Simulation summary

Calculations on VO [Pmmn] with DFT (r2SCAN) yield a Neel temperature of 777 K, a mean field temperature of 1220 K, a Curie Weiss temperature of -1820 K, a magnon bandwidth of 278 meV and a fastest magnon speed of 75 km/s. With DFT (r2SCAN), we obtain for Cr3Ag2SbS8 [R-3m] a Neel temperature of 154 K, a mean field temperature of 231 K, a Curie Weiss temperature of 116 K, a magnon bandwidth of 60 meV, a fastest magnon speed of 9.4 km/s and a slowest magnon speed of 6.3 km/s. Calculations on WNi2ZnO6 [R3] with r2SCAN+U yield a Neel temperature of 36 K, a mean field temperature of 63 K, a Curie Weiss temperature of -67 K, a magnon bandwidth of 18 meV, a fastest magnon speed of 4.5 km/s and a slowest magnon speed of 2.4 km/s. With r2SCAN+U, we obtain for Li2MnSn3O8 [R-3m] a Neel temperature of 7.9 K, a mean field temperature of 12 K, a Curie Weiss temperature of -15 K, a magnon bandwidth of 1.4 meV, a fastest magnon speed of 1.1 km/s and a slowest magnon speed of 0.43 km/s. Calculations on pyrochlore Ni2Hg2OF6 with r2SCAN+U yield a Neel temperature of 2.6 K, a mean field temperature of 28 K, a Curie Weiss temperature of -84 K and a magnon bandwidth of 14 meV. With DFT (r2SCAN), we obtain for MnLiRbSe2 [I-4m2] a Neel temperature of 169 K, a mean field temperature of 404 K, a Curie Weiss temperature of -388 K, a magnon bandwidth of 45 meV and a fastest magnon speed of 20 km/s. Calculations on CoO2 [C2/m] with r2SCAN+U+rVV10 yield a Neel temperature of 45 K, a mean field temperature of 73 K, a Curie Weiss temperature of -90 K, a magnon bandwidth of 41 meV, a fastest magnon speed of 15 km/s and a slowest magnon speed of 4.9 km/s. With r2SCAN+U+rVV10, we obtain for RbKFe2Br8 [P-1] a Neel temperature of 30 K, a mean field temperature of 40 K, a Curie Weiss temperature of -23 K, a magnon bandwidth of 4.9 meV, a fastest magnon speed of 2.3 km/s and a slowest magnon speed of 1.6 km/s.